Computed values

Within r²SCAN, GaIr2CaSi (P4/nmm) is found to have a unit cell volume (Z = 2) of 172.3 Å³ and a volume per atom of 17.23 Å³.

Within GGA-PBEsol, orthorhombic NiLi2O2 is found to have a cell volume V (10 atoms) of 91.56 Å³ and a volume per atom of 9.155 Å³.